With r2SCAN, we obtain for GdRh<sub>2</sub>In in P4/mmm a magnetic moment at the Gd site of 7.02 μ_B and a magnetic moment at the Rh site of -0.07 μ_B. Calculations on Pb3Zn3V2TeO14 in P321 with r2SCAN yield a position of the strongest Raman peak of 865 cm⁻¹, an area percentage of the strongest Raman peak of 21, a Raman scattering efficiency of the most intense mode of 320 ×10⁻⁹ per cm per sr, a Raman efficiency summed over all modes of 1500 ×10⁻⁹ per cm per sr and an average electronic dielectric constant of 4.18. With r2SCAN, we obtain for Ca<sub>4</sub>SeS<sub>3</sub> in P2/c a centroid of the Ca-projected phonon DOS of 183 cm⁻¹, a centroid of the Se-projected phonon DOS of 137 cm⁻¹ and a centroid of the S-projected phonon DOS of 211 cm⁻¹. With PBE0, we obtain for ScAlN<sub>2</sub> in Pca2<sub>1</sub> a calculated band gap E<sub>g</sub> of 3.62 eV.